Simulation summary

According to PET-OMat-S (machine-learned potential), tetragonal Cr$_{8}$Al intermetallic in I4/mmm has an elastic constant C$_{44}$ of 92.70 GPa, a Hill-averaged Poisson ratio of 0.257, a polycrystalline longitudinal sound velocity of 6.744 km s⁻¹, a polycrystalline transverse sound velocity of 3.857 km s⁻¹ and a Debye temperature from elastic constants of 559.9 K.

According to MACE-MPA-0 (machine-learned potential), tetragonal WFe$_{3}$Ni$_{4}$ intermetallic in I4/mmm has an elastic constant C$_{44}$ of 139.5 GPa, a Hill-averaged Poisson ratio of 0.279, a polycrystalline longitudinal sound velocity of 5.890 km s⁻¹, a polycrystalline transverse sound velocity of 3.260 km s⁻¹ and a Debye temperature from elastic constants of 476.8 K.

According to PBEsol, CdInBiTe in R3m has an elastic constant C$_{44}$ of 12.81 GPa, a Hill-averaged Poisson ratio of 0.328, a polycrystalline longitudinal sound velocity of 2.972 km s⁻¹, a polycrystalline transverse sound velocity of 1.504 km s⁻¹ and a Debye temperature from elastic constants of 151.8 K.

According to PET-OMAD-S (machine-learned potential), MgBe3O4 in P63mc has an elastic constant C$_{44}$ of 100.4 GPa, a maximum zone-centre vibrational frequency of the computational cell of 822.5 cm⁻¹, a mixing energy relative to BeO and MgO in the P63mc structure of 72.27 meV/atom, a Hill-averaged Poisson ratio of 0.285, a polycrystalline longitudinal sound velocity of 9.979 km s⁻¹ and a polycrystalline transverse sound velocity of 5.474 km s⁻¹.

According to PET-MAD-S 1.6 (machine-learned potential), Ca2TeH2 in I4/mmm has an elastic constant C$_{44}$ of 25.38 GPa, a Hill-averaged Poisson ratio of 0.198, a polycrystalline longitudinal sound velocity of 4.796 km s⁻¹, a polycrystalline transverse sound velocity of 2.943 km s⁻¹ and a Debye temperature from elastic constants of 363.3 K.

According to MACE-MPA-0 (machine-learned potential), tetragonal MnFe$_{4}$Ni$_{5}$ intermetallic in P4/m has an elastic constant C$_{44}$ of 122.7 GPa, a Hill-averaged Poisson ratio of 0.277, a polycrystalline longitudinal sound velocity of 5.905 km s⁻¹, a polycrystalline transverse sound velocity of 3.282 km s⁻¹ and a Debye temperature from elastic constants of 482.8 K.

At the SevenNet-l3i5 (machine-learned potential) level, tetragonal Cu$_{2}$AgSbTe$_{4}$ in I-42m shows an elastic constant C$_{44}$ of 13.53 GPa, a Hill-averaged Poisson ratio of 0.383, a polycrystalline longitudinal sound velocity of 3.124 km s⁻¹, a polycrystalline transverse sound velocity of 1.360 km s⁻¹ and a Debye temperature from elastic constants of 146.4 K.

At the MACE-MPA-0 (machine-learned potential) level, hexagonal MnAl$_{6}$Sn$_{2}$ intermetallic in P-62m shows an elastic constant C$_{44}$ of 14.67 GPa, a Hill-averaged Poisson ratio of 0.425, a polycrystalline longitudinal sound velocity of 4.096 km s⁻¹, a polycrystalline transverse sound velocity of 1.477 km s⁻¹ and a Debye temperature from elastic constants of 189.3 K.

According to PET-MAD-S 1.6 (machine-learned potential), tetragonal cesium gallium fluoride (Cs$_{2}$GaF$_{5}$) in P4/mmm has an elastic constant C$_{44}$ of 15.41 GPa, a Hill-averaged Poisson ratio of 0.275, a polycrystalline longitudinal sound velocity of 3.393 km s⁻¹, a polycrystalline transverse sound velocity of 1.890 km s⁻¹ and a Debye temperature from elastic constants of 226.0 K.

According to PET-OMat-S (machine-learned potential), tetragonal Ti$_{3}$NiRh$_{2}$ intermetallic in P4/mmm has an elastic constant C$_{44}$ of 52.41 GPa, a Hill-averaged Poisson ratio of 0.383, a polycrystalline longitudinal sound velocity of 5.471 km s⁻¹, a polycrystalline transverse sound velocity of 2.381 km s⁻¹ and a Debye temperature from elastic constants of 328.4 K.

According to SOGGA, MgSn4S5 in I4/m (remark: doubtful: the cell is unstable against strain in DFT) has an elastic constant C$_{44}$ of 5.67 GPa and a Hill-averaged Poisson ratio of 0.339.

According to PET-OMAD-S (machine-learned potential), hexagonal ScCu$_{2}$Al$_{3}$ intermetallic in P6/mmm has an elastic constant C$_{44}$ of 70.25 GPa, a Hill-averaged Poisson ratio of 0.223, a polycrystalline longitudinal sound velocity of 6.576 km s⁻¹, a polycrystalline transverse sound velocity of 3.927 km s⁻¹ and a Debye temperature from elastic constants of 519.3 K.